{"compound": "Co3NiSi8", "space_group": "Pm-3m", "method": "HISS", "unit cell volume (12 atoms) [Å³]": 147.1}
{"compound": "C24H20ClNO2Te2", "space_group": "P-1, #2", "method": "rVV10", "unit cell volume [Å³]": 1103, "number of atoms in the cell": 100}
{"compound": "Ga4NAs3", "space_group": "Amm2, #38", "method": "HSE03", "unit cell volume [Å³]": 316.5, "number of formula units Z": 2, "volume per atom [Å³]": 19.78}
{"compound": "Ga3AlNAs3", "space_group": "Pmm2, #25", "method": "PBEsol", "unit cell volume (Z = 1) [Å³]": 154.9}